Computed values

r²SCAN+rVV10, averaged at 300 K gives cesium silver antimony bromide double perovskite a direction-averaged hole mass of 0.36 mₑ.

r²SCAN, averaged at 300 K gives Cs2O7Tl2V2 (space group P-3m1, trigonal) a direction-averaged hole mass of 0.75 mₑ.

r²SCAN+rVV10, averaged at 300 K predicts that Bi3Cl2IS (space group C2/m, monoclinic) has a direction-averaged hole mass of 0.37 mₑ.

r²SCAN+rVV10, averaged at 300 K predicts that silver tetraiodozincate (space group Pmn21, orthorhombic) has a direction-averaged hole mass of 1.32 mₑ.

r²SCAN+rVV10, averaged at 300 K gives ZrTe2Br2 (space group C2/m) a direction-averaged hole mass of 0.92 mₑ.

r²SCAN, averaged at 300 K predicts that GeIBr (space group Pmmn) has a direction-averaged hole mass of 0.41 mₑ.

r²SCAN+rVV10, averaged at 300 K predicts that Ge4HBr3·2H2O (space group P1, triclinic) has a direction-averaged hole mass of 0.37 mₑ.

r²SCAN+D3, averaged at 300 K predicts that BiBr2I (space group Pnma, orthorhombic) has a direction-averaged hole mass of 2.04 mₑ.

r²SCAN+rVV10, averaged at 300 K predicts that NaTaTe2 (space group P63/mmc) has a direction-averaged hole mass of 0.59 mₑ.

r²SCAN, averaged at 300 K gives Rb2AgAsCl6 (space group Fm-3m) a direction-averaged hole mass of 0.449 mₑ.

r²SCAN+rVV10, averaged at 300 K predicts that Cl6PdPt (space group P-1, triclinic) has a direction-averaged hole mass of 1.89 mₑ.

r²SCAN, averaged at 300 K gives N21Si17 (space group C2/m, monoclinic) a direction-averaged hole mass of 3.62 mₑ.

r²SCAN+rVV10, averaged at 300 K gives KrS4W2 (space group P-6m2, hexagonal) a direction-averaged hole mass of 1.44 mₑ.

r²SCAN+rVV10, averaged at 300 K predicts that InKTe2 (space group I4/mcm, tetragonal) has a direction-averaged hole mass of 0.69 mₑ.

r²SCAN, averaged at 300 K gives CaPbBr4 (space group P21212) a direction-averaged hole mass of 2.14 mₑ.

r²SCAN, averaged at 300 K predicts that O4SiSn (space group Cmmm, orthorhombic) has a direction-averaged hole mass of 1.48 mₑ.